Computed values

Crystal; Space group; Theory; Remark; Result
VRh4Zn2Sn; P4/mmm; r2SCAN; -; "elastic constant (C11) 316 GPa; elastic constant (C12) 114 GPa; elastic constant (C13) 167 GPa; elastic constant (C33) 274 GPa; elastic constant (C44) 105 GPa; elastic constant (C66) 49.9 GPa"
Mn4ZnGaN2; P-6m2, #187; r2SCAN; -; "elastic constant (C11) 167 GPa; elastic constant (C12) 40.2 GPa; elastic constant (C13) 39.4 GPa; elastic constant (C33) 195 GPa; elastic constant (C44) 73.8 GPa"
PdAu2In3; Cmmm, #65; r2SCAN; elastically unstable; "elastic constant (C11) 163 GPa; elastic constant (C12) 64.2 GPa; elastic constant (C13) 106 GPa; elastic constant (C22) 70.3 GPa; elastic constant (C23) 63.9 GPa; elastic constant (C33) 181 GPa"
NbMo7; P4/mmm, #123; r2SCAN; -; "elastic constant (C11) 411 GPa; elastic constant (C12) 218 GPa; elastic constant (C13) 152 GPa; elastic constant (C33) 473 GPa; elastic constant (C44) 96.8 GPa; elastic constant (C66) 161 GPa"